GGA-PBEsol run on indium gallium aluminum arsenide (In2Ga3AlAs6) (No. 8) finished: cell volume = 587.0 Å³, number of formula units Z = 2, volume per atom = 24.46 Å³
PET-OMat-S (machine-learned potential) run on Co2PtNi2 (R-3m) finished: cell volume (hexagonal axes, 15 atoms) = 181.5 Å³, volume per atom = 12.10 Å³
r²SCAN run on ZnGaAlTe4 (I-4) finished: cell volume (Z = 2) = 432.6 Å³, volume per atom = 30.90 Å³
MACE-MPA-0+D3(BJ) (machine-learned potential) run on In3GaAs2Sb2 (No. 115) finished: cell volume (8 atoms) = 241.6 Å³
r2SCAN+rVV10 run on Ta-V-Mn-Co compound Ta2VMnCo2 (No. 12) (remark: doubtful) finished: cell volume = 159.3 Å³, number of formula units Z = 2
rev-vdW-DF2 run on HfI2Cl (No. 40) finished: cell volume (16 atoms) = 545.1 Å³
HSE run on La2Y2PSbBi2 (P2/m) finished: cell volume = 249.7 Å³, number of atoms in the cell = 8, volume per atom = 31.21 Å³
rSCAN run on SnGe (F-43m) finished: cell volume = 229.4 Å³, number of formula units Z = 4
GGA-PBEsol run on Y8C2BiP3 (No. 38) finished: cell volume (28 atoms) = 633.9 Å³, volume per atom = 22.64 Å³
MACE-MPA-0 (machine-learned potential) run on cubic perovskite LaAlO3 finished: cell volume = 55.51 Å³, number of atoms in the cell = 5, volume per atom = 11.10 Å³
PET-OMat-S (machine-learned potential) run on zirconium molybdenum nitride (ZrMoN2) (No. 166) finished: cell volume (hexagonal axes, 12 atoms) = 132.3 Å³, volume per atom = 11.02 Å³
r2SCANh run on zinc zirconium molybdenum nitride (Zn4ZrMo6N12) (No. 149) finished: cell volume (Z = 1) = 236.4 Å³
HSE run on Mg2Ge2AsP3 (No. 5) finished: cell volume = 362.4 Å³, number of atoms in the cell = 16
r²SCAN run on Zr2GeC MAX phase finished: cell volume (Z = 2) = 132.5 Å³, volume per atom = 16.56 Å³
PET-OMAD-S (machine-learned potential) run on ZrTaCSn (No. 164) finished: cell volume = 131.2 Å³, number of formula units Z = 2
LDA run on Hf-Au-Al compound HfAu5Al (No. 123) finished: cell volume (7 atoms) = 122.6 Å³